TiTaNbPd in F-43m
functional: r2SCAN
energy above the convex hull: 103 meV/atom
atomisation energy per atom: 5.98 eV per atom
Fermi-level density of states: 0.48 per eV per atom
γ_band: 4.48 mJ/(mol K²)
crystallographic density D_x: 10.76 g/cm3
formation energy E_f calculated with spin–orbit coupling (SOC): -0.185 eV per atom

Y3Ni2Sn3 in Cmcm
functional: r2SCAN
energy above the convex hull: 2 meV/atom
atomisation energy per atom: 4.67 eV per atom
Fermi-level density of states: 0.37 per eV per atom
γ_band: 7.04 mJ/(mol K²)
crystallographic density D_x: 6.96 g/cm3
formation energy E_f calculated with spin–orbit coupling (SOC): -0.743 eV per atom